Calculated properties

| crystal | symmetry | functional | result |
|---|---|---|---|
| monoclinic Pd2RhTe6 | C2/m, No. 12 | r2SCAN+rVV10 | unit cell volume (Z = 2) 441.9 Å³ |
| trigonal SrInSnH | P3m1, No. 156 | PET-OMAD-S (machine-learned potential) | unit cell volume (Z = 1) 94.88 Å³ |
| tetragonal Rb2TcOBr4 | P4/mmm, No. 123 | r2SCAN+rVV10 | unit cell volume 239.0 Å³; number of atoms in the cell 8 |
| hexagonal Sc6CrGa2 | P-62m, No. 189 | DFT-r2SCAN | unit cell volume (9 atoms) 191.5 Å³; volume per atom 21.28 Å³ |
| MnFe4 | Fmmm | MEAM (force field) | unit cell volume (Z = 4) 236.6 Å³ |
| monoclinic BaSr2I6 | C2/c, No. 15 | DFT-r2SCAN | unit cell volume 1688 Å³; number of atoms in the cell 36 |
| Ag3AuSn2Ti2Te8 | C2 | r2SCAN+D3(BJ) | unit cell volume 1040 Å³; number of formula units Z 2 |
| trigonal Ga4AlBN6 | P3m1, No. 156 | DFT-r2SCAN | unit cell volume (Z = 1) 124.4 Å³; volume per atom 10.37 Å³ |